DFT results

## CdTe [No. 181]
DFT-r2SCAN results
Frohlich coupling (hole): 0.83
Frohlich coupling (electron): 0.40

## InGaO3 [R-3]
DFT-r2SCAN results
Frohlich coupling (hole): 4.0
Frohlich coupling (electron): 0.99

## BaSrZnP2 [Cmc21]
DFT-r2SCAN results
Frohlich coupling (hole): 0.85
Frohlich coupling (electron): 0.80

## SbB3O6 [No. 5]
DFT-r2SCAN results
Frohlich coupling (hole): 5.2
Frohlich coupling (electron): 2.7

## 2H-GaAs
DFT-r2SCAN results
Frohlich coupling (hole): 0.16
Frohlich coupling (electron): 0.058

## Nd2LaNa3Te6 [No. 12]
DFT-r2SCAN results
Frohlich coupling (hole): 1.7
Frohlich coupling (electron): 1.5